We ran DFT (r2SCAN) on monoclinic Co₃Ni (P2₁/m, No. 11) and found that its mean Co Bader volume is 10.5 Å^3 and its mean Ni Bader volume is 10.8 Å^3.
We ran DFT (r2SCAN) on tetragonal TiNiPdPt (I-4m2, No. 119) and found that its mean Ti Bader volume is 9.1 Å^3, its mean Ni Bader volume is 11.9 Å^3, its mean Pd Bader volume is 15.9 Å^3 and its mean Pt Bader volume is 18.6 Å^3.
We ran DFT (r2SCAN) on Nb3Rh3Pd2 (Immm) and found that its mean Nb Bader volume is 13.2 Å^3, its mean Rh Bader volume is 17.0 Å^3 and its mean Pd Bader volume is 16.0 Å^3.
We ran r²SCAN+rVV10 on In2Ta3Se6 (P-6m2) and found that its mean In Bader volume is 25.2 Å^3, its mean Ta Bader volume is 14.3 Å^3 and its mean Se Bader volume is 25.7 Å^3.
When BaScAs (P4/nmm) is calculated with r²SCAN+rVV10, the mean Ba Bader volume is 44.0 Å^3, the mean Sc Bader volume is 14.2 Å^3 and the mean As Bader volume is 41.0 Å^3.
We ran DFT (r2SCAN) on Ag3BSe4 (Pmn21) and found that its mean Ag Bader volume is 21.5 Å^3, its mean B Bader volume is 6.5 Å^3 and its mean Se Bader volume is 26.6 Å^3.
When Sc5In2Ga2 (Cmce) is calculated with DFT (r2SCAN), the mean Sc Bader volume is 13.2 Å^3, the mean In Bader volume is 36.8 Å^3 and the mean Ga Bader volume is 29.6 Å^3.
We ran r²SCAN+rVV10 on tetragonal Sr₆As₃O₂ (I4/mmm, No. 139) and found that its mean Sr Bader volume is 19.7 Å^3, its mean As Bader volume is 46.8 Å^3 and its mean O Bader volume is 17.7 Å^3.
When orthorhombic V₅Fe₅Si₆ (Amm2, No. 38) is calculated with DFT (r2SCAN), the mean V Bader volume is 10.8 Å^3, the mean Fe Bader volume is 11.1 Å^3 and the mean Si Bader volume is 14.0 Å^3.
When rhombohedral Sr₂La₃CuFe₄O₁₅ (R-3m, No. 166) is calculated with r²SCAN+U, the mean Sr Bader volume is 15.3 Å^3, the mean La Bader volume is 17.6 Å^3, the mean Cu Bader volume is 7.2 Å^3, the mean Fe Bader volume is 6.6 Å^3 and the mean O Bader volume is 11.6 Å^3.
When trigonal Pt₃Zn₂Ga (P-3m1, No. 164) is calculated with DFT (r2SCAN), the mean Pt Bader volume is 18.6 Å^3, the mean Zn Bader volume is 10.0 Å^3 and the mean Ga Bader volume is 10.4 Å^3.
We ran DFT (r2SCAN) on Sr2BeSi2O7 (P-421m) and found that its mean Sr Bader volume is 16.4 Å^3, its mean Be Bader volume is 1.4 Å^3, its mean Si Bader volume is 2.9 Å^3 and its mean O Bader volume is 15.7 Å^3.